Task: estimate the hybrid DFT (HSE06) result for InNbO₄ (P-1).
Answer: formation energy -2.26 eV per atom

Q: What does SevenNet-l3i5 (machine-learned potential) give for Au₂Ag₂SnSb (I4mm)?
A: The formation energy is -0.08 eV per atom.

Q: What does r2SCAN+D3 give for orthorhombic CuGeO₃ (Pmma)?
A: The formation energy is -1.37 eV per atom.

Q: What does DFT (r2SCAN) give for Sc₇C₅ (C2/m)?
A: The formation energy is -0.55 eV per atom.

Q: What does r2SCAN+U+rVV10 give for Cs₂KMoBr₆ (Fm-3m)?
A: The formation energy is -1.61 eV per atom.

Task: estimate the PET-MAD-S 1.6 (machine-learned potential) result for V₈Hg (I4/mmm).
Answer: formation energy 0.05 eV per atom

Task: estimate the DFT (r2SCAN) result for ordered Ta₀.₂Nb₀.₈Mo (P4/mmm).
Answer: formation energy -0.14 eV per atom

Q: What does PET-OMat-S (machine-learned potential) give for MgBe₂ZnSeS₃ (Cm)?
A: The formation energy is -0.98 eV per atom.

Task: estimate the SCAN result for AgSb₂Sn (P4mm) (remark: doubtful: it includes the strain energy of another functional's geometry).
Answer: formation energy 0.25 eV per atom

Q: What does DFT (r2SCAN) give for Y₄GaN₅ (Pmn2₁)?
A: The formation energy is -1.66 eV per atom.

Task: estimate the DFT (r2SCAN) result for a randomly substituted solid solution of YScO₃ (Ia-3).
Answer: formation energy -3.83 eV per atom

Q: What does MACE-MPA-0 (machine-learned potential) give for BeCd₃TeSe₃ (R3m)?
A: The formation energy is -0.56 eV per atom.

Task: estimate the r2SCAN+rVV10 result for RbHgScTe₃ (Cmcm).
Answer: formation energy -1.02 eV per atom

Q: What does hybrid DFT (HSE06) give for ZnGaAsS (R3m)?
A: The formation energy is -0.68 eV per atom.

Q: What does r2SCAN+rVV10 give for CuHg₂AlSe₄ (I-4)?
A: The formation energy is -0.49 eV per atom.

Task: estimate the DFT (r2SCAN) result for Ca₂MgSbO₆ (P2₁/c).
Answer: formation energy -2.46 eV per atom

Task: estimate the MS-PBEl result for VTe₃ (P2₁/m) (remark: doubtful: it includes the strain energy of another functional's geometry).
Answer: formation energy -0.22 eV per atom

Q: What does r2SCAN+rVV10 give for FrSm₂CuS₄ (Cmcm)?
A: The formation energy is -1.89 eV per atom.

Q: What does DFT (r2SCAN) give for Nb₈C (Pmn2₁)?
A: The formation energy is -0.17 eV per atom.

Task: estimate the DFT (PBEsol) result for SrAg₂S₂ (P-3m1).
Answer: formation energy -0.92 eV per atom

Q: What does RPA@r2SCAN give for TiSiC₂ (Pmc2₁)?
A: The formation energy is -0.15 eV per atom.

Task: estimate the r2SCAN+rVV10 result for NaPdNpSe₃ (P2₁/m).
Answer: formation energy -1.19 eV per atom

Q: What does DFT (r2SCAN) give for Ga₈SnSi₇O₂₈ (P1)?
A: The formation energy is -2.45 eV per atom.

Q: What does r2SCAN+rVV10 give for C₁₀H₁₆N₂O₃S₄ (C2/c)?
A: The formation energy is -0.18 eV per atom.

Task: estimate the DFT (r2SCAN) result for a randomly substituted solid solution of MgₓZn₁₋ₓSiAs₂ (x = 0.633) (I-42d).
Answer: formation energy -0.36 eV per atom

Q: What does hybrid DFT (HSE06) give for TaRu₃Si₂ (P4/mmm) (remark: doubtful: it includes the strain energy of another functional's geometry)?
A: The formation energy is -0.73 eV per atom.

Task: estimate the hybrid DFT (HSE06) result for majindeite (Mg₂Mo₃O₈) (remark: doubtful: a label or description may not fit the structure that was computed).
Answer: formation energy -2.20 eV per atom

Q: What does r2SCAN+U give for InVO₂ (C2/m)?
A: The formation energy is -1.93 eV per atom.

Q: What does optB88-vdW give for Tl2Hg3Se4 (C2/c)?
A: The formation energy is -0.24 eV per atom.

Q: What does SevenNet-l3i5+D3(BJ) (machine-learned potential) give for SrCd₂Cl₆ (C2/m)?
A: The formation energy is -1.64 eV per atom.

Task: estimate the r2SCAN+rVV10 result for AgCuI2 (I-42d).
Answer: formation energy -0.20 eV per atom

Q: What does DFT (LDA) give for ZrScRu (Pmmm) (remark: doubtful: it includes the strain energy of another functional's geometry)?
A: The formation energy is -0.39 eV per atom.